Simulation summary

Ca2Ga2O5 in Pbca, No. 61
functional: HSE06
computed smallest direct band-gap energy Eg,dir: 4.91 eV
computed energy gap including spin-orbit interaction: 4.91 eV
crystallographic density Dx: 4.32 g cm⁻³
energy above the convex hull of competing phases: 13 meV atom⁻¹